DFT results

According to r2SCAN, AlMgSc2 (Fm-3m) has a unit cell volume (16 atoms) of 332.3 Å³ and a volume per atom of 20.77 Å³.
According to r2SCAN, NaPtGa2Al4 (P4/mmm) has a unit cell volume (8 atoms) of 149.3 Å³.
At the PBEsol level, Hf3GeO8 (Pmmm) shows a unit cell volume (Z = 1) of 141.5 Å³.
At the r2SCAN level, lanthanum nickel carbide (Cc) shows a unit cell volume of 220.2 Å³ and a number of formula units Z of 4.
According to PBEsol, IrBaAs2 (Cmcm) has a unit cell volume of 354.4 Å³, a number of formula units Z of 4 and a volume per atom of 22.15 Å³.
At the PBEsol level, europium(II) iodide (Pbca) shows a unit cell volume (24 atoms) of 918.4 Å³.
At the BLYP level, PdPt3Co2Si3 (Amm2) shows a unit cell volume (18 atoms) of 267.3 Å³.
At the PBEsol level, galena (PbS) (Fm-3m) shows a unit cell volume of 209.2 Å³ and a number of atoms in the cell of 8.
At the r2SCAN level, pyrite-type PtSb2 (Pa-3) shows a unit cell volume (12 atoms) of 274.8 Å³ and a volume per atom of 22.90 Å³.
At the LDA level, zinc blende beryllium telluride shows a unit cell volume of 172.8 Å³ and a number of formula units Z of 4.
According to r2SCAN, cobalt pyroarsenate (P21/c) has a unit cell volume of 500.3 Å³ and a number of formula units Z of 4.
At the r²SCAN+rVV10 level, K3LiU2Se6 (C2/m) shows a unit cell volume of 687.4 Å³, a number of formula units Z of 2 and a volume per atom of 28.64 Å³.
According to r2SCAN, Ga2AlInPSb3 (Cm) has a unit cell volume of 449.2 Å³, a number of formula units Z of 2 and a volume per atom of 28.08 Å³.
According to r2SCAN, Cu2BiLa3O8 (Amm2) has a unit cell volume of 400.4 Å³ and a number of formula units Z of 2.
According to PET-OMat-S+D3(BJ) (machine-learned potential), C3S8 (P-1) has a unit cell volume (22 atoms) of 435.0 Å³ and a volume per atom of 19.77 Å³.
At the r2SCAN level, SnIn2ZnSr (I4mm) shows a unit cell volume (10 atoms) of 266.0 Å³.
At the r2SCAN level, Ag6GeO8S (I41/amd) shows a unit cell volume (64 atoms) of 891.5 Å³.
At the r2SCAN level, YSi3O2 (P-3m1) shows a unit cell volume of 196.6 Å³ and a number of formula units Z of 2.
According to rigid-ion Morse (force field), ZnO (P42/mnm) has a unit cell volume of 97.16 Å³ and a number of atoms in the cell of 8.
According to HSE06, PbAl4Pt (P4/mmm) has a unit cell volume of 121.7 Å³ and a number of atoms in the cell of 6.
According to r²SCAN+rVV10, SnPbTl2I6 (P4/mmm) has a unit cell volume of 468.3 Å³ and a number of atoms in the cell of 10.
According to EAM (force field), MoTi3 (Cmcm) has a unit cell volume of 275.1 Å³ and a number of atoms in the cell of 16.
At the r2SCAN level, NiCo2Sc5 (I4/mcm) shows a unit cell volume (32 atoms) of 582.1 Å³.
At the PBE level, InNiCuAg (F-43m) shows a unit cell volume of 247.3 Å³ and a number of formula units Z of 4.